Calculated properties

r2SCAN + SOC run on Sr2MnAs2 in Ibam finished: magnetocrystalline anisotropy energy per unit volume = 0.0078 MJ/m³, MCA energy = 0.0065 meV per magnetic atom
DFT-r2SCAN run on Hf3Cu2Ag in P4/nmm, neutral Cu vacancy finished: change in net spin moment caused by a single vacancy = 0.18 μ_B
DFT-r2SCAN run on Sn2Ni2ScLa in P-3m1 finished: ε″ (interband, 3 eV) = 11, ε″ (interband, 5 eV) = 8.9
PBEsol+DMFT at 600 K with a fixed double counting, paramagnetic run on Al4PdNiFe2 in R-3m, double counting: fixed, bands: pbesol, kelvin: 600 finished: E_g (DMFT, paramagnetic) = 0.0 eV, mass enhancement m*/m from DFT+DMFT = 1.99, linear specific-heat coefficient γ (DMFT, per f.u.) = 22.6 mJ/(mol K²), DMFT long-time local moment along one axis in the paramagnetic state, maximum over sites = 0.65 μ_B, maximum instantaneous local moment along a single axis (DMFT) = 1.73 μ_B
DFT-r2SCAN run on BaInBO3F2 in P6_3/m finished: conduction-band density-of-states effective mass = 0.52 m_e, 300 K effective density of conduction-band states N_C = 9.3e+18 per cm³, spacing of the two lowest CBs = 0.86 eV, hole effective mass m_p* = 5.7 m_e, hole density-of-states effective mass = 18 m_e, effective density of states in the valence band at room temperature = 1.9e+21 per cm³
DFT-HSE06 run on HfZr2N4 in Cmcm finished: average volume per atom = 12.0 Å3/atom
DFT-PBEsol run on Ti2PtPd in Pm finished: formation energy from the elements = -0.77 eV atom⁻¹
r2SCAN+rVV10 run on Ba2MgAu3Bi4 in P-4m2 finished: formation energy from the elements = -0.60 eV atom⁻¹
DFT-r2SCAN run on Hg3SeTe2 in P-4m2 finished: lowest optical phonon frequency at Γ (imaginary shown as negative) = 11.85 cm^-1
DFT-r2SCAN run on InSc4S2 in Cmcm finished: Sc–S nearest-neighbor distance = 2.53 Å, Sc–In nearest-neighbor distance = 2.94 Å
DFT-r2SCAN run on InNb3B2 in P6_3/mmc finished: ε″ (interband, 0.5 eV) = 49, ε″ (interband, 0.75 eV) = 33, ε″ (interband, 1 eV) = 23, ε″ (interband, 1.25 eV) = 24, ε″ (interband, 1.5 eV) = 28, ε″ (interband, 2 eV) = 18
OFR2 run on GaCa3O in Pm-3m finished: electronic DOS in a window of about ±0.2 eV centered on the Fermi energy = 0.695 states/eV per atom